DFT results

When Ni₉Zn₂Ge in P4/mmm is calculated with r2SCAN meta-GGA, the total magnetic moment is 3.46 μB/formula unit. We ran r2SCAN meta-GGA on Sr19O18(O2) in P4/nnc and found that its total magnetic moment is 0.00 μB/formula unit. When VCl₂F₂ in P2/c is calculated with r2SCAN+rVV10, the total magnetic moment is 1.0 μB/formula unit. We ran HSE06 hybrid DFT on CaLa2SnO6 in R-3 and found that its total magnetic moment is 0.00 μB/formula unit. When BaMg₂NiZn in P4/mmm is calculated with r2SCAN meta-GGA, the total magnetic moment is 0.32 μB/formula unit. We ran r2SCAN meta-GGA on CdAl₂S₄ in P4̄2c and found that its total magnetic moment is 0.00 μB/formula unit. When BaTlVO₄ in Pnma is calculated with r2SCAN meta-GGA, the total magnetic moment is 0.00 μB/formula unit. We ran r2SCAN meta-GGA on Cs₂CdMnF₆ in Fm3̄m and found that its total magnetic moment is 0.00 μB/formula unit.